Calculated properties

| formula | space group | system | functional | lattice thermal conductivity κ$_L$ of an individual 100 nm crystallite along the a axis [W/mK] | intragranular κ$_{lat}$ along the b axis (grain size 100 nm) [W/mK] | κ$_L$ ∥ c (within one 100 nm grain) [W/mK] |
|---|---|---|---|---|---|---|
| YBr$_3$ | R-3 | absolute temperature 300 K | r2SCAN+rVV10 | 0.95 | 0.95 | 0.36 |